First-principles data

| Formula | Symmetry | System | Functional | Result |
|---|---|---|---|---|
| C4Cl4S3 | No. 2 | under 1.5 GPa | GLLB-SC | hole conductivity effective mass (directional harmonic mean) 4.736 m₀ |
| PdNiSc | No. 12 | - | r²SCAN | C11 202 GPa; C12 134 GPa; C13 89.1 GPa; C22 196 GPa; C23 96.8 GPa; C33 243 GPa |